Calculated properties

Within PBE+D3(BJ), In3GaTe4 [P3m1] is found to have a volume of the unit cell (8 atoms) of 269.8 Å³.

Fe2Pt3Ni3 intermetallic [Pmmm, no. 47] was studied in PBEsol, where its volume of the conventional unit cell equals 100.6 Å³ and its number of atoms in the cell equals 8.

Within r2SCAN, AsLaORh [P4/nmm, no. 129] is found to have a unit-cell volume (8 atoms) of 146.2 Å³ and a volume per atom of 18.27 Å³.

the iron tin germanide FeSn2Ge [Cmce, no. 64] was studied in r2SCAN, where its cell volume V (32 atoms) equals 661.8 Å³.

Ca6ZrS8 [Fm-3m] was studied in LDA, where its volume of the unit cell (60 atoms) equals 1354 Å³.

Within HSE06, the silver titanium nitride Ag2TiN2 [P-3m1, no. 164] is found to have a unit-cell volume of 62.30 Å³ and a number of formula units Z of 1.

Within r2SCAN0, B4N3P [Pm, no. 6] is found to have a unit cell volume (8 atoms) of 57.64 Å³ and a volume per atom of 7.205 Å³.

the zirconium tin platinum selenide ZrSnPtSe6 [R3, no. 146] was studied in rev-vdW-DF2, where its unit cell volume (hexagonal axes) equals 669.9 Å³ and its number of atoms in the cell equals 27.